First-principles data

r2SCAN meta-GGA gives the 193Ir nuclear gamma resonance (NGR) spectrum of Y3MgRhIr2Sn2 (space group Amm2, orthorhombic) an iridium isomer shift referenced to metallic iridium of 1.30 mm/s.
r2SCAN meta-GGA predicts that NbNiRuPt (space group Pmmm, orthorhombic) has a DOS at EF of 0.38 per eV per atom.
MACE-MPA-0+D3(BJ) (machine-learned potential) predicts that Be25As2Te27 (space group R3m, rhombohedral) (far pair) (remark: doubtful: the cell, or its vacuum, may be too small for this result) has an energy of the pair relative to the two isolated defects of 0.097 eV.
r2SCAN meta-GGA gives Ag2B2Te3Se (space group C2, monoclinic) a ρ of 6.36 g/cm^3, an energy relative to competing phases of 198 meV/atom and a cohesive energy of 3.34 eV per atom.
r2SCAN meta-GGA gives SrAuAl6 (space group P4/mmm, tetragonal) a bulk modulus of 76 GPa.
r²SCAN+rVV10 shifted to the HSE06 gap predicts that Sb2OTe2 (space group C2/m, monoclinic) has a refractive index in the long-wavelength limit of 3.97, a clamped-ion dielectric permittivity ε(∞) of 15.8, a real part of the complex refractive index at 589 nm of 5.05, a birefringence Δn at long wavelengths of 0.297, a refractive-index anisotropy at 589 nm of 1.694 and an absorption threshold for vertical transitions at α = 1 μm⁻¹ of 0.57 eV.
r2SCAN meta-GGA gives Ti4ZnGeN2 (space group P-6m2) a bulk modulus of 165 GPa.
r2SCAN meta-GGA gives Al11As7Te6 (110) (space group F-43m, cubic) a surface IP of 5.13 eV.
r2SCAN meta-GGA gives the (001) surface of La5Si3N9 (space group Cmce) (ending in half a plane of La2N4 over Si) an average surface stress (fxx + fyy)/2 (positive in tension) of 1.1 N/m.
r2SCAN meta-GGA gives Ca4Pd3Au (space group P4/mmm, tetragonal) a density of states at the Fermi level with spin-orbit coupling of 0.27 per eV per atom.
r2SCAN meta-GGA gives MgSiAsP (space group I212121, orthorhombic) an elastic modulus c11 of 116 GPa, an elastic modulus c12 of 49.4 GPa, an elastic modulus c13 of 59.8 GPa, an elastic modulus c22 of 119 GPa, an elastic modulus c23 of 59.8 GPa and an elastic modulus c33 of 82.4 GPa.
r²SCAN+rVV10 gives C9H4N3OSTl (space group P21/c, monoclinic) a V/N of 12.5 Å^3/atom.
DFT (PBEsol) gives Mg2GeSiN4 (space group I-4) a computed band gap of 3.39 eV.
r²SCAN with spin–orbit coupling gives electron transport in CdAlSbTe (space group R3m, rhombohedral) an absolute Seebeck coefficient S(T = 900 K) at doping level N = 1e+18 cm⁻³ of -528 μV K⁻¹, an absolute Seebeck coefficient S(T = 900 K) at doping level N = 1e+19 cm⁻³ of -350 μV K⁻¹, an absolute Seebeck coefficient S(T = 900 K) at doping level N = 1e+20 cm⁻³ of -223 μV K⁻¹ and an absolute Seebeck coefficient S(T = 900 K) at doping level N = 1e+21 cm⁻³ of -116 μV K⁻¹.
r²SCAN+U+rVV10 and HSE06 predicts that molysite (FeCl3) (space group R-3) has a static dielectric constant of 8.3.
r²SCAN+U gives ZnCoSnO4 (space group Imma) a B/G of 2.46, a speed of longitudinal sound waves of 6.32 km s⁻¹, a speed of sound (transverse waves) of 3.25 km s⁻¹, a mean sound velocity vm of 3.63 km s⁻¹, a Debye temperature (ΘD) of 478 K and an amorphous limit of the lattice thermal conductivity of 1.4 W m-1 K-1.
r2SCAN meta-GGA gives MgHf4InN2 (space group P-6m2) a formation energy per atom of -1.04 eV per atom.
r2SCAN meta-GGA gives Ta2Nb2Au (space group C2/m) a mean separation ⟨d⟩ between tantalum and its 14 closest neighbors of 3.044 angstrom and a mean separation ⟨d⟩ between niobium and its 14 closest neighbors of 3.043 angstrom.
HSE06 hybrid DFT gives TiTaGaC (space group P-3m1, trigonal) (+3% biaxial strain in the (0001) plane, other dimensions held) a wavenumber of the lowest-lying optical phonon at the Brillouin zone centre (negative if imaginary) of 73.57 cm-1.
r2SCAN meta-GGA predicts that BaAg2CrS4 (space group I222, orthorhombic) has an average Bader volume of Ag of 21.1 Å3, an average Bader volume of Ba of 26.5 Å3, an average Bader volume of Cr of 10.5 Å3 and an average Bader volume of S of 27.1 Å3.
HSE06 hybrid DFT gives ordered AlAs0.5Sb0.5 (space group R-3m, rhombohedral) a mean density of states in a window of roughly ±0.2 eV centred on EF of 0.295 states/eV per atom and a mean Fermi speed of 10.03 10⁵ m/s.
PET-MAD, in a cluster expansion on structures that the potential relaxed and DFT didn't predicts that LaCuAl3 (space group I4mm) (pair: Al Cu) (remark: not scaled to DFT) has an ordering energy ΔE_ord (CE of a machine-learned interatomic potential, with scaling to DFT) of 69 meV/atom.
MACE-MPA-0 (machine-learned potential) gives CaTi2N3 (space group Immm, orthorhombic) a wavenumber of the lowest-lying optical phonon at the Brillouin zone centre (negative if imaginary) of 123.0 cm-1.
PET-OMAD-S (machine-learned potential) predicts that K2PbHfTe4 (space group P2/m) (at 1 GPa) has a V/N of 32.9 Å^3/atom.